r2SCAN predicts that Y$_{4}$PtSe$_{2}$S (P2/m, #10) has an optical dielectric constant (real part, 633 nm) of 2.8 and an imaginary permittivity ε″ at 633 nm of 4.6.
r2SCAN gives Ru$_{4}$AlSi$_{3}$ (I4/mmm, #139) (remark: metallic, and in good metals electrons carry most of the heat) a Pugh ratio (K/G) of 2.14, a longitudinal speed of sound of 7.13 km/s, a shear-wave speed c$_{s}$ of 3.82 km/s, an average acoustic velocity of 4.27 km/s, a Debye temperature θ$_{D}$ of 548 K and a lower limit of lattice thermal conductivity of 1.5 W m⁻¹ K⁻¹.
LDA gives TiRhAg$_{2}$ (I4/mmm, #139) (pressurized to 4.5 GPa) a volume per atom of 14.5 Å³ per atom.
r2SCAN+U predicts that rhombohedral perovskite lanthanum chromite (at T = 300 K) has a 50% thermal conductivity accumulation frequency at 100 nm grain size of 148 1/cm and a 90% thermal conductivity accumulation frequency at 100 nm grain size of 373 1/cm.
r2SCAN predicts that HfTaMo (I4mm, #107) has a Hf 5d PDOS per atom integrated over occupied states of 3.0, an E$_{F}$-referenced center of mass of the occupied Hf 5d partial DOS of -1.76 eV, a Ta 5d PDOS per atom integrated over occupied states of 3.9, an E$_{F}$-referenced center of mass of the occupied Ta 5d partial DOS of -1.84 eV, a Mo 4d PDOS per atom integrated over occupied states of 5.4 and an E$_{F}$-referenced center of mass of the occupied Mo 4d partial DOS of -1.89 eV.
optB88-vdW gives Ba$_{2}$SeH$_{2}$ (P-3m1, #164) (same cell size and shape as Sr$_{2}$SeH$_{2}$) a theoretical direct band gap of 2.017 eV.
r2SCAN predicts that Hf$_{3}$NbO$_{8}$ (P-4m2, #115) (-0.75% biaxial strain parallel to (001)) has a volume per atom of 10.7 Å³ per atom.
r2SCAN gives Hf$_{2}$TiSe$_{4}$ (C2/m, #12) a maximum ρλ over the transport axes of 61.1 ×10⁻¹⁶ Ω m².
r2SCAN gives the (010) Pd$_{5}$In$_{3}$ surface (Pbam, #55) (outermost layer Pd, subsurface In) an electron work function of 4.35 eV.
r2SCAN predicts that HZO (HfZrO$_{4}$) (I4$_{1}$md, #109) has a largest electro-optic tensor element r$_{ij}$ of 0.07 pm/V, a maximum n³r of 0.73 pm/V and a highest n³r normalized by the relative permittivity in the field direction of 0.02 pm/V.
r2SCAN gives Nb$_{5}$GaSn$_{2}$ (I4/mcm, #140) a mean net atomic charge of Nb from Bader analysis of 0.58 e, a mean net atomic charge of Ga from Bader analysis of -0.90 e and a mean net atomic charge of Sn from Bader analysis of -1.00 e.
r2SCAN with HSE06 band edges gives a V$_{N}$ center in MgAl$_{2}$SiN$_{4}$ (I-42m, #121) a PL FWHM (300 K, electron capture, initial charge +2) of 0.65 eV.
r2SCAN predicts that Zn$_{2}$HfO$_{4}$ (C2/m, #12) (at T = 300 K) has a percentage ratio of third-order to harmonic forces under classical thermal sampling of 18, a four-phonon share of heat-carrying phonon scattering in per cent of 8 and a percentage of κ$_{lat}$ carried by phonon coherences of 2.
r2SCAN+U gives V$_{2}$O$_{3}$(OH) (Pm, #6) a volume per atom of 9.1 Å³ per atom.
r2SCAN predicts that RhAgZn$_{4}$ (C2/m, #12) has an interband imaginary permittivity ε″ at 3 eV of 14 and an interband imaginary permittivity ε″ at 5 eV of 7.4.
PBEsol gives Ti$_{6}$C$_{5}$ (C2/m, #12) a minimum optical phonon frequency ω$_{min}$ at the Γ point (imaginary modes negative) of 267.4 1/cm.
r2SCAN predicts that Mg$_{2}$VSbO$_{6}$ (R3, #146) has a largest sphere-integrated spin magnetisation of 1.51 μ_B.
AM05 gives Pb$_{3}$Ti$_{2}$SnO$_{9}$ (Cm, #8) (uniaxial strain ∥ [001]: -1.5%) a direction-averaged hole mass m$_{h}$ (harmonic mean) of 0.631 m_e.
r2SCAN gives NbRuP (Pnma, #62) a volume-normalized absorption cross section of a small nanosphere in water (400–700 nm) of 9.4 μm²/μm³ and a volume-normalized absorption cross section of a small nanosphere in water (700–1350 nm) of 2.7 μm²/μm³.
r2SCAN+rVV10 predicts that In$_{5}$Al$_{4}$P$_{9}$ (I-4m2, #119) has a total magnetic moment per atom of 0.00 μB/atom.
r2SCAN+rVV10 predicts that Mg2TeSe (P3m1) has a first-neighbor distance r(Mg–Se) of 2.57 Å and a first-neighbor distance r(Mg–Te) of 2.74 Å.
r2SCAN gives Y$_{3}$Ir$_{2}$In$_{3}$ (P-62m, #189) a maximum phonon energy of 24 meV.
r2SCAN predicts that TiNi$_{9}$Al$_{2}$ (P4/mmm, #123) has a Ti 3d PDOS per atom integrated over occupied states of 3.0, an E$_{F}$-referenced center of mass of the occupied Ti 3d partial DOS of -2.74 eV, a Ni 3d PDOS per atom integrated over occupied states of 8.9, an E$_{F}$-referenced center of mass of the occupied Ni 3d partial DOS of -2.09 eV, an Al 3p PDOS per atom integrated over occupied states of 2.4 and an E$_{F}$-referenced center of mass of the occupied Al 3p partial DOS of -4.35 eV.
r2SCAN predicts that ZnAl$_{3}$GeN$_{5}$ (P1, #1) has a volume per atom of 10.8 Å³ per atom.
r2SCAN predicts that LaNi$_{4}$ZnGa$_{2}$ (R-3m, #166) has an optical dielectric constant (real part, 633 nm) of -8.7 and an imaginary permittivity ε″ at 633 nm of 17.
r2SCAN+rVV10 predicts that NH$_{4}$Li(H$_{2}$PO$_{4}$)$_{2}$ (P2$_{1}$/c, #14) has a convex hull distance ΔE$_{hull}$ of 0.0 meV atom⁻¹, a cohesive energy E$_{c}$ of 4.32 eV per atom and a D$_{calc}$ of 2.06 g/cc.
r2SCAN predicts that the (10-11) surface of CaNi3 (R-3m) has a specific surface energy of 1.44 J m⁻².
r2SCAN+U gives Mg$_{2}$MnSbO$_{6}$ (P1, #1) (at T = 600 K) a 50% thermal conductivity accumulation frequency at 100 nm grain size of 103 1/cm and a 90% thermal conductivity accumulation frequency at 100 nm grain size of 298 1/cm.
r2SCAN predicts that YMg$_{2}$Ag$_{3}$ (P4/mmm, #123) has a volume per atom of 20.0 Å³ per atom.
r2SCAN+U predicts that FePO$_{4}$·H$_{2}$O (C2/c, #15) has a mean net atomic charge of Fe from Bader analysis of 2.03 e, a mean net atomic charge of H from Bader analysis of 0.66 e, a mean net atomic charge of P from Bader analysis of 3.89 e and a mean net atomic charge of O from Bader analysis of -1.45 e.
r2SCAN+rVV10 shifted to the HSE06 gap gives RbKZn$_{2}$Sb$_{2}$ (P-3m1, #164) a n$_{o}$(589 nm) of 3.65 and a refractive index for 589 nm light polarised parallel to the c-axis of 2.52.
r2SCAN+rVV10 predicts that NaTlCaCl$_{4}$ (Imma, #74) has a convex hull distance ΔE$_{hull}$ of 65 meV atom⁻¹, a cohesive energy E$_{c}$ of 3.68 eV per atom, a D$_{calc}$ of 3.35 g/cc and a DFT+SOC formation energy of -2.088 eV per atom.